DFT results

compound  theory  remark  ε(0)
glassy SiO2-ZrO2-Y2O3-B2O3 (molar ratio 75:16.3:4.9:3.8)  DFT-r2SCAN  a learned potential made the glass  6.428
glassy Al0.38B0.37Si0.25O0.95N0.45  DFT-r2SCAN  a learned potential made the glass  6.146
glassy TiO2-Nb2O5-HfO2 (molar ratio 67.5:25:7.5)  DFT-r2SCAN  a learned potential made the glass  27.158
amorphous Ta60Zr32Si8 oxide  DFT-r2SCAN  a learned potential made the glass  17.533